{"compound": "hexagonal Zn3Rh2Ba", "space_group": "P6/mmm", "method": "DFT-r2SCAN", "theoretical band-gap energy [eV]": 0.0}
{"compound": "cubic TlHgSc2", "space_group": "Fm-3m", "method": "DFT-r2SCAN", "absorptive part of the interband relative permittivity at 0.5 eV": 55, "absorptive part of the interband relative permittivity at 0.75 eV": 28, "absorptive part of the interband relative permittivity at 1 eV": 32, "absorptive part of the interband relative permittivity at 1.25 eV": 24, "absorptive part of the interband relative permittivity at 1.5 eV": 20, "absorptive part of the interband relative permittivity at 2 eV": 19}
{"compound": "amorphous Co79Zr13Si8", "method": "DFT-r2SCAN", "remark": "a learned potential made the glass", "specific mass [g/cm3]": 8.14}
{"compound": "tetragonal SnBeSb2", "space_group": "I-42d", "method": "r²SCAN+rVV10", "volumetric mass density [g/cm3]": 5.54, "energy relative to competing phases [meV per atom]": -18, "atomization energy per atom [eV atom⁻¹]": 3.26}
{"compound": "I41/amd Sn(100) on Pm-3m HoHg(110)", "method": "r²SCAN+rVV10", "interfacial work of separation [J m⁻²]": 1.84, "shortest nearest-neighbor distance across the interface [Å]": 3.06, "contact potential difference Φ(film) − Φ(substrate) [eV]": 0.323}
{"compound": "orthorhombic Al3V12Sb", "space_group": "Pmmm", "system": "121Sb Mössbauer spectrum", "method": "DFT-r2SCAN", "Sb isomer shift δ (vs. InSb) [mm/s]": 3.27, "nuclear quadrupole coupling constant of antimony [mm/s]": -0.90, "Vzz(Sb) [×10²¹ V/m²]": 2.05, "quadrupole asymmetry parameter for antimony": 0.71}
{"compound": "monoclinic TaLuO4", "space_group": "C2/m", "method": "DFT-HSE06", "theoretical smallest direct gap [eV]": 6.051}
{"compound": "orthorhombic AlPtMgLa", "space_group": "Cmc21", "method": "DFT-r2SCAN", "5d-projected local density of states at the Fermi level per eV per lanthanum atom": 0.70, "4f-projected local density of states at the Fermi level per eV per lanthanum atom": 0.069, "5d-projected local density of states at the Fermi level per eV per platinum atom": 0.11, "3p-projected local density of states at the Fermi level per eV per aluminum atom": 0.35}